formula; symmetry; system; functional; remark; result
C15 TiCo2; Fd-3m, No. 227; -; r2SCAN; -; "vibrational free energy F_vib at T = 50 K 37 meV per atom; vibrational free energy F_vib at T = 100 K 35 meV per atom; vibrational free energy F_vib at T = 200 K 20 meV per atom; vibrational free energy F_vib at T = 298 K -5 meV per atom; vibrational free energy F_vib at T = 600 K -124 meV per atom; vibrational free energy F_vib at T = 1000 K -340 meV per atom"
SrY2S3; Immm; -; r2SCAN; -; "partial DOS of Sr 4d states at EF per eV and Sr atom 0.29; partial DOS of Y 4d states at EF per eV and Y atom 0.74; partial DOS of S 3p states at EF per eV and S atom 0.061"
Rb3Pu(PO4)2; C2/m; -; r2SCAN+U; -; "ΔE_hull 0.0 meV per atom; density 4.85 g/cm³"
Bi2O3; P2_1/c, No. 14; holes in the valence band; HSE06 with spin–orbit coupling; -; "max. power factor/τ (T = 300 K) 7.7 ×10¹⁰ W/(m K² s); max. power factor/τ (T = 600 K) 13 ×10¹⁰ W/(m K² s); max. power factor/τ (T = 900 K) 14 ×10¹⁰ W/(m K² s)"
YClIBr; C2; -; r2SCAN+D3(BJ); -; formation energy per atom -2.31 eV atom⁻¹
Ca5Al2Sb6; Pbam, No. 55; -; r2SCAN; -; "Fröhlich α for holes 0.53; Fröhlich α for electrons 0.43"
Ca3Ga2As4; C2/c, No. 15; at the lattice parameters of Ca3Ga2P4; r2SCAN; doubtful; total (electronic + ionic) dielectric constant 17.3
Ge2As2Te5; P-3m1, No. 164; As vacancy; HSE06; further charges may be stable; "transition level (+1/-3) above Ev 0.02 eV; transition level (+1/-3) below Ec 0.46 eV"
Rh3PtSn; P-1, No. 2; -; r2SCAN; -; net magnetic moment μ 0.14 μB per atom
LiCu2BP2O8(OH)2; C2/c; -; r2SCAN+U; -; average spin moment ms per Cu site including the moments it induces 1 Bohr magnetons
Ga4BAs5; I-4, No. 82; Se on the As site (next to 4 Ga), site fraction 1/15; r2SCAN; -; "cell parameter a 8.700 Å; unit cell dimension c 5.537 Å; doped-site bond distance d_avg, averaged over the 4 nearest neighbours 2.531 Å; lattice volume change on a per-atom basis 1.555 %"
LiBa2AgBr6; R3; -; r2SCAN; -; calculated band gap Eg 3.64 eV
NiTaN2; C2/m, No. 12; -; r2SCAN; the magnetic order is undecided; "site magnetic moment (max.) 0.89 Bohr magnetons; magnetisation μ0M 0.00 T; absolute value of the spin polarization at EF 0.00 %; energy change from FM to the most stable non-FM ordering -1 meV per magnetic atom"
Ti2RuGe2; P4/mbm, No. 127; -; r2SCAN; -; ρ × λ (worst axis) 32.7 ×10⁻¹⁶ Ω m²
Y6BiAs3Se2; C2/m; -; r2SCAN+rVV10; -; "ε2^inter(0.5 eV) 4.8; ε2^inter(0.75 eV) 1.6; ε2^inter(1 eV) 2.1; ε2^inter(1.25 eV) 2.2; ε2^inter(1.5 eV) 3.0; ε2^inter(2 eV) 4.6"
La2MgCu3Zn4; P-4m2, No. 115; -; r2SCAN; -; V/N 19.2 Å³/atom
BaPdCuSn2; P4/nmm, No. 129; -; r2SCAN; -; formation energy per atom -0.55 eV atom⁻¹
SiO2 (001) (I-42d)/KCl (100) interface; -; -; r2SCAN+rVV10; -; closest atomic contact across the interface 2.08 Å
Rb2Ce2VSe6; C2/m, No. 12; -; r2SCAN+rVV10; -; "hole mass 13° off [10−1] 17 m0; hole mass 2° off [101] 32 m0; b-axis hole mass mh,b 33 m0"
AlPS4; I222, No. 23; n-type carriers; HSE06 with spin–orbit coupling; -; "thermoelectric power at 900 K and a carrier density of 1e+18 cm⁻³ -662 μV K⁻¹; thermoelectric power at 900 K and a carrier density of 1e+19 cm⁻³ -464 μV K⁻¹; thermoelectric power at 900 K and a carrier density of 1e+20 cm⁻³ -271 μV K⁻¹; thermoelectric power at 900 K and a carrier density of 1e+21 cm⁻³ -113 μV K⁻¹"
PtAuS2; P2/m, No. 10; -; PBEsol; -; calculated band gap Eg 0.00 eV
Mg2ZrPt9; P4/mmm; -; r2SCAN; -; "ε2^inter(0.5 eV) 49; ε2^inter(0.75 eV) 34; ε2^inter(1 eV) 28; ε2^inter(1.25 eV) 27; ε2^inter(1.5 eV) 25; ε2^inter(2 eV) 30"
Ca2InGaN2; P4mm, No. 99; at 6 gigapascals; PET-OMat-S (machine-learned potential); -; softest optical mode frequency at q = 0 (negative if unstable) 115.2 cm⁻¹
Ca2Pt6GaB; R-3m, No. 166; -; r2SCAN; -; "bare Drude plasma energy 4.17 eV; unscreened plasma energy (minimum over polarisation directions) 4.08 eV; total solar absorptance of an opaque surface 44 %; luminous transmittance T_lum for a 10 nm thin film 23 %; width of the hyperbolic region 0.00 eV; mean imaginary part of the interband dielectric function from 800 to 2500 nm 24"